Calculated properties

## HfZrAs2S2 in Imm2
DFT (r2SCAN) results
remark: metallic, and in good metals electrons carry most of the heat
bulk modulus divided by modulus of rigidity: 1.52
longitudinal wave speed c_L: 5.43 km s⁻¹
shear sound velocity: 3.22 km s⁻¹
average speed of sound: 3.56 km s⁻¹
characteristic Debye temperature Θ: 397 K
κ_L,min: 0.92 W/mK

## La3RhZn in Fmmm
DFT (r2SCAN) results
remark: metallic, and in good metals electrons carry most of the heat
bulk modulus divided by modulus of rigidity: 5.81
longitudinal wave speed c_L: 2.96 km s⁻¹
shear sound velocity: 1.11 km s⁻¹
average speed of sound: 1.26 km s⁻¹
characteristic Debye temperature Θ: 125 K
κ_L,min: 0.32 W/mK

## IrWSe4 in Cm
r2SCAN+rVV10 results
bulk modulus divided by modulus of rigidity: 1.86
longitudinal wave speed c_L: 3.01 km s⁻¹
shear sound velocity: 1.68 km s⁻¹
average speed of sound: 1.87 km s⁻¹
characteristic Debye temperature Θ: 200 K
κ_L,min: 0.46 W/mK

## MgSc2V2O8 in C2
r2SCAN+U results
bulk modulus divided by modulus of rigidity: 2.14
longitudinal wave speed c_L: 7.36 km s⁻¹
shear sound velocity: 3.95 km s⁻¹
average speed of sound: 4.41 km s⁻¹
characteristic Debye temperature Θ: 564 K
κ_L,min: 1.6 W/mK

## FeGaAl in I4mm
DFT (r2SCAN) results
bulk modulus divided by modulus of rigidity: 1.26
longitudinal wave speed c_L: 6.22 km s⁻¹
shear sound velocity: 3.86 km s⁻¹
average speed of sound: 4.26 km s⁻¹
characteristic Debye temperature Θ: 540 K
κ_L,min: 1.4 W/mK

## HgZnSe2 in Pna21
r2SCAN+rVV10 results
bulk modulus divided by modulus of rigidity: 3.06
longitudinal wave speed c_L: 3.53 km s⁻¹
shear sound velocity: 1.68 km s⁻¹
average speed of sound: 1.89 km s⁻¹
characteristic Debye temperature Θ: 192 K
κ_L,min: 0.44 W/mK

## ilmenite-type manganese metagermanate
r2SCAN+U results
bulk modulus divided by modulus of rigidity: 2.64
longitudinal wave speed c_L: 7.05 km s⁻¹
shear sound velocity: 3.54 km s⁻¹
average speed of sound: 3.97 km s⁻¹
characteristic Debye temperature Θ: 540 K
κ_L,min: 1.6 W/mK
expt.: longitudinal speed of sound = 6.96 km/s (ilmenite structure, polycrystal), transverse speed of sound = 3.61 km/s (ilmenite structure, polycrystal); MnGeO3 (orthopyroxene (enstatite type), Pbca): Debye temperature = 230 K (calorimetric, from heat capacity between 15.6 and 29 K)

## Ca2FeAl2Si3O12(OH) in P21/m
r2SCAN+U results
bulk modulus divided by modulus of rigidity: 1.85
longitudinal wave speed c_L: 7.72 km s⁻¹
shear sound velocity: 4.33 km s⁻¹
average speed of sound: 4.81 km s⁻¹
characteristic Debye temperature Θ: 655 K
κ_L,min: 1.9 W/mK

## Ca3B2N4 in Pnnm
DFT (r2SCAN) results
bulk modulus divided by modulus of rigidity: 1.97
longitudinal wave speed c_L: 7.87 km s⁻¹
shear sound velocity: 4.33 km s⁻¹
average speed of sound: 4.83 km s⁻¹
characteristic Debye temperature Θ: 590 K
κ_L,min: 1.5 W/mK

## Ti4C2SbS in P-6m2
DFT (r2SCAN) results
remark: metallic, and in good metals electrons carry most of the heat
bulk modulus divided by modulus of rigidity: 1.75
longitudinal wave speed c_L: 7.17 km s⁻¹
shear sound velocity: 4.08 km s⁻¹
average speed of sound: 4.54 km s⁻¹
characteristic Debye temperature Θ: 565 K
κ_L,min: 1.5 W/mK

## MgVN2 in P2/c
DFT (r2SCAN) results
bulk modulus divided by modulus of rigidity: 1.28
longitudinal wave speed c_L: 9.30 km s⁻¹
shear sound velocity: 5.75 km s⁻¹
average speed of sound: 6.35 km s⁻¹
characteristic Debye temperature Θ: 896 K
κ_L,min: 2.6 W/mK

## NaV2O4 in C2/c
r2SCAN+U results
bulk modulus divided by modulus of rigidity: 2.10
longitudinal wave speed c_L: 6.01 km s⁻¹
shear sound velocity: 3.24 km s⁻¹
average speed of sound: 3.62 km s⁻¹
characteristic Debye temperature Θ: 472 K
κ_L,min: 1.3 W/mK